First-principles data

compound; space group; case; functional; remark; result; experimental value
Cr3 Mo3 N5; Cm; -; r²SCAN, harmonic, at constant volume; -; harmonic heat capacity at 298 K by r2SCAN 207 J/(mol K); -
Ir2 Pd1 Zr1; P4/mmm; -; r2SCAN; -; "E above hull 88 meV per atom; atomisation energy per atom 6.74 eV per atom; N(E_F) 0.61 per eV per atom; bare electronic specific heat coefficient γ 5.72 mJ/(mol K²); density ρ 15.49 g/cm^3; ΔE_f with SOC -0.724 eV per atom"; -
Hf3 P4; P4/nmm; -; PET-MAD, harmonic, on a structure that the potential relaxed and DFT didn't; -; "upper edge divided by lower edge of the lowest-frequency gap in the phonon spectrum computed with a machine-learning force field (1 without a gap) 1.13; E_ZP (ML potential) 40.5 meV per atom; vibrational entropy at 298 K by a learned potential 206.5 J/(mol K)"; -
Ag3 In1; I4/mmm; -; r2SCAN; -; "E above hull 6 meV per atom; atomisation energy per atom 2.80 eV per atom; N(E_F) 0.29 per eV per atom; bare electronic specific heat coefficient γ 2.72 mJ/(mol K²); density ρ 9.92 g/cm^3"; -
P5 Zn6; R-3c; -; r2SCAN; -; "E above hull 98 meV per atom; atomisation energy per atom 2.53 eV per atom; N(E_F) 0.40 per eV per atom; bare electronic specific heat coefficient γ 10.4 mJ/(mol K²); density ρ 4.82 g/cm^3"; -
C1 Mo1; Cmcm; -; PBEsol+DMFT; -; γ 2.584 mJ/(mol K²); C1 Mo1 (phase not stated): Sommerfeld coefficient 4.4 mJ/(mol K²) (nearly stoichiometric, composition closest to 1:1)
amorphous As38S62; -; -; r²SCAN+rVV10; a learned potential made the glass; "S_vib at room temperature 4.10 k_B per atom; zero-point energy 37.6 meV per atom"; -
H4 Ti2 Zr1; Fd-3m; -; r2SCAN; -; "E above hull 0.0 meV per atom; atomisation energy per atom 4.02 eV per atom; N(E_F) 0.05 per eV per atom; bare electronic specific heat coefficient γ 0.84 mJ/(mol K²); density ρ 4.73 g/cm^3"; -
C10H14MnN8O2; P-1; -; r²SCAN+rVV10; -; "C_V,m at 50 K 102 J/(mol K); C_V,m at 100 K 203 J/(mol K); C_V,m at 200 K 315 J/(mol K); C_V,m at 298 K 385 J/(mol K); C_V,m at 600 K 556 J/(mol K); C_V,m at 1000 K 682 J/(mol K)"; -
Au1 Te2 Y6; Pnma; -; r²SCAN+rVV10; -; "E above hull 0.0 meV per atom; atomisation energy per atom 4.83 eV per atom; N(E_F) 0.63 per eV per atom; bare electronic specific heat coefficient γ 13.32 mJ/(mol K²); density ρ 6.39 g/cm^3; ΔE_f with SOC -0.963 eV per atom"; -
delta′-NbN; P63/mmc; at 10 GPa; PBEsol; -; absolute entropy at 298.15 K 29.12 J/(mol K); NbN (phase not stated) at ambient pressure: standard entropy 8.25 cal/(mol K) (298 K)
Ge1 Mn2 Pt1; P4/mmm; -; r2SCAN; -; "E above hull 10 meV per atom; atomisation energy per atom 4.45 eV per atom; N(E_F) 0.42 per eV per atom; bare electronic specific heat coefficient γ 3.96 mJ/(mol K²); density ρ 10.63 g/cm^3; ΔE_f with SOC -0.435 eV per atom"; -